monoclinic TlOH (thallium hydroxide) in P2_1 by r2SCAN + spin-orbit coupling => VB spin splitting 11 meV, spin splitting of the conduction band 13 meV, spin-splitting strength α in the conduction band 0.37 eV Å
monoclinic AcHCl2 in P2_1/m by r2SCAN + spin-orbit coupling => VB spin splitting 0.00 meV, k-linear spin-splitting coefficient of the valence band 0.00 eV Å, spin splitting of the conduction band 0.00 meV, spin-splitting strength α in the conduction band 0.00 eV Å
orthorhombic Ca2SnSe4 in Pbam by r2SCAN + spin-orbit coupling => VB spin splitting 0.00 meV, k-linear spin-splitting coefficient of the valence band 0.00 eV Å, spin splitting of the conduction band 0.00 meV, spin-splitting strength α in the conduction band 0.00 eV Å
YBi2O4I in P4/mmm by r2SCAN + spin-orbit coupling => VB spin splitting 0.00 meV, k-linear spin-splitting coefficient of the valence band 0.00 eV Å, spin splitting of the conduction band 0.00 meV, spin-splitting strength α in the conduction band 0.00 eV Å
rhombohedral Tl2MgSnO6 in R3 by r2SCAN + spin-orbit coupling => VB spin splitting 22 meV, k-linear spin-splitting coefficient of the valence band 0.11 eV Å, spin splitting of the conduction band 0.00 meV, spin-splitting strength α in the conduction band 0.05 eV Å
triclinic BiTaO4 (bismuth orthotantalate) in P-1 by r2SCAN + spin-orbit coupling => VB spin splitting 0.00 meV, k-linear spin-splitting coefficient of the valence band 0.00 eV Å, spin splitting of the conduction band 0.00 meV, spin-splitting strength α in the conduction band 0.00 eV Å
orthorhombic Ca3AlN3 in Cmce by r2SCAN + spin-orbit coupling => VB spin splitting 0.00 meV, k-linear spin-splitting coefficient of the valence band 0.00 eV Å, spin splitting of the conduction band 0.00 meV, spin-splitting strength α in the conduction band 0.00 eV Å
orthorhombic RbLi6(BO3)2F in Pnma by r2SCAN + spin-orbit coupling => VB spin splitting 0.00 meV, k-linear spin-splitting coefficient of the valence band 0.00 eV Å, spin splitting of the conduction band 0.00 meV, spin-splitting strength α in the conduction band 0.00 eV Å
C11H7N5 in Cc by r2SCAN + spin-orbit coupling => VB spin splitting 0.00 meV, spin splitting of the conduction band 0.00 meV
hexagonal InAlSe3 in P6_1 by r2SCAN + spin-orbit coupling => VB spin splitting 34 meV, spin splitting of the conduction band 0.00 meV
orthorhombic RbBaPS4 in Pnma by r2SCAN + spin-orbit coupling => VB spin splitting 0.00 meV, k-linear spin-splitting coefficient of the valence band 0.00 eV Å, spin splitting of the conduction band 0.00 meV, spin-splitting strength α in the conduction band 0.00 eV Å
triclinic C12H14Cl2N2OSZn in P-1 by r2SCAN + spin-orbit coupling => VB spin splitting 0.00 meV, k-linear spin-splitting coefficient of the valence band 0.00 eV Å, spin splitting of the conduction band 0.00 meV, spin-splitting strength α in the conduction band 0.00 eV Å
Ba6CeO8 in Fm-3m by r2SCAN + spin-orbit coupling => VB spin splitting 0.00 meV, k-linear spin-splitting coefficient of the valence band 0.00 eV Å, spin splitting of the conduction band 0.00 meV, spin-splitting strength α in the conduction band 0.00 eV Å
trigonal AcAuSbH in P3m1 by r2SCAN + spin-orbit coupling => VB spin splitting 20 meV, k-linear spin-splitting coefficient of the valence band 0.54 eV Å, spin splitting of the conduction band 4 meV, spin-splitting strength α in the conduction band 0.27 eV Å
C2H10AlB5N2O10 in Pc by r2SCAN + spin-orbit coupling => VB spin splitting 0.00 meV, spin splitting of the conduction band 0.00 meV
tetragonal CuGa3As2Te2 in P-4m2 by r2SCAN + spin-orbit coupling => VB spin splitting 2 meV, k-linear spin-splitting coefficient of the valence band 0.42 eV Å, spin splitting of the conduction band 0.00 meV, spin-splitting strength α in the conduction band 0.18 eV Å
Zr2Pt2AlSb in I-42d by r2SCAN + spin-orbit coupling => VB spin splitting 15 meV, spin splitting of the conduction band 23 meV, spin-splitting strength α in the conduction band 0.29 eV Å
monoclinic NaBa2Cu3S5 in C2/m by r2SCAN + spin-orbit coupling => VB spin splitting 0.00 meV, k-linear spin-splitting coefficient of the valence band 0.00 eV Å, spin splitting of the conduction band 0.00 meV, spin-splitting strength α in the conduction band 0.00 eV Å
rhombohedral AlSbO3 in R-3 by r2SCAN + spin-orbit coupling => VB spin splitting 0.00 meV, k-linear spin-splitting coefficient of the valence band 0.00 eV Å, spin splitting of the conduction band 0.00 meV, spin-splitting strength α in the conduction band 0.00 eV Å
orthorhombic NbVO5 in Pnma by r2SCAN + spin-orbit coupling => VB spin splitting 0.00 meV, k-linear spin-splitting coefficient of the valence band 0.00 eV Å, spin splitting of the conduction band 0.00 meV, spin-splitting strength α in the conduction band 0.00 eV Å
Bi2HgO4 in C2/m by r2SCAN + spin-orbit coupling => VB spin splitting 0.00 meV, k-linear spin-splitting coefficient of the valence band 0.00 eV Å, spin splitting of the conduction band 0.00 meV, spin-splitting strength α in the conduction band 0.00 eV Å
monoclinic BaBi2O4 in C2/m by r2SCAN + spin-orbit coupling => VB spin splitting 0.00 meV, k-linear spin-splitting coefficient of the valence band 0.00 eV Å, spin splitting of the conduction band 0.00 meV, spin-splitting strength α in the conduction band 0.00 eV Å
monoclinic LaAs2 (lanthanum diarsenide) in P2_1/c by r2SCAN + spin-orbit coupling => VB spin splitting 0.00 meV, k-linear spin-splitting coefficient of the valence band 0.00 eV Å, spin splitting of the conduction band 0.00 meV, spin-splitting strength α in the conduction band 0.00 eV Å
monoclinic SbSe2 in C2/m by r2SCAN + spin-orbit coupling => VB spin splitting 0.00 meV, k-linear spin-splitting coefficient of the valence band 0.00 eV Å, spin splitting of the conduction band 0.00 meV, spin-splitting strength α in the conduction band 0.00 eV Å